Calculated properties

GeSiC2 (space group R3m) was studied in DFT-r2SCAN, where its cell volume (hexagonal axes) equals 139.2 Å³ and its number of atoms in the cell equals 12.
InYAl2N4 (space group P-42m) was studied in rVV10, where its unit-cell volume equals 110.6 Å³ and its number of formula units Z equals 1.